First-principles data

## SrNiIrSi2 [I-4m2, no. 119]
r2SCAN results
states at the Fermi level: 0.48 per eV per atom

## amorphous Ta69Zr31 oxide
r²SCAN+rVV10 results
remark: a learned potential made the glass
harmonic heat capacity (500 K): 0.386 J/(g K)
harmonic heat capacity (600 K): 0.400 J/(g K)

## Po [Pm-3m, no. 221]
r2SCAN results
lattice constant a: 3.337 Å
density: 9.341 g/cm³
mean distance to the nearest neighbour: 3.337 Å
mean distance from Po to its 6 nearest neighbours: 3.337 Å
experiment: a = 3.366 Å (α, cP1, 298 K), density = 9.32 g/cm³ (α, cubic, 293 K)

## Zn2Si2P3Sb [C2, no. 5]
SevenNet-0 (machine-learned potential) results
shear modulus (Hill average): 20.29 GPa
Young's modulus (Hill average): 55.37 GPa
Poisson's ratio (Hill average): 0.365
longitudinal speed of sound in a polycrystal: 4.923 km/s
transverse speed of sound in a polycrystal: 2.272 km/s
elastic Debye temperature: 275.3 K

## KRbMg2As2 [P4mm]
M06-HF results
theoretical smallest direct gap: 5.656 eV

## TaMoC [C2/m, no. 12]
r2SCAN results
elastic constant (C46): -33.7 GPa

## CsCa(CO3)F [P-62m]
r2SCAN results
largest Pockels coefficient: 1.78 pm/V
largest n3r: 7.47 pm/V
largest n3r over the permittivity along the field: 1.06 pm/V

## Ag3F8 [P2_1/c, no. 14]
r2SCAN results
remark: without LO-TO splitting
highest zone-center phonon frequency: 601 cm⁻¹